PBEsol gives monoclinic Ga2O3 a cell volume of 211.6 Å³, a number of formula units Z of 4 and a volume per atom of 10.58 Å³.

r2SCAN+rVV10 gives ordered Ag2Br2.5Cl0.5 [Cm] a cell volume V (20 atoms) of 505.4 Å³.

r2SCANh+SOC predicts that Y2S2Se [Immm] has a cell volume (Z = 2) of 276.3 Å³.

HISS predicts that PtSTe [F-43m] has a unit-cell volume (48 atoms) of 1181 Å³.

MACE-MPA-0 (machine-learned potential) gives intermetallic TiTaFeCo [F-43m] a cell volume V (16 atoms) of 221.2 Å³ and a volume per atom of 13.82 Å³.

r²SCAN gives intermetallic TaW [Cmme] a unit cell volume of 135.2 Å³ and a number of formula units Z of 4.

HSE06 predicts that BaGa2O4 [Ama2] has a unit-cell volume (28 atoms) of 444.6 Å³.

HSE06 gives Zr8PdPt7Sn2Ge2Si4 [Cm] a conventional cell volume (48 atoms) of 940.0 Å³.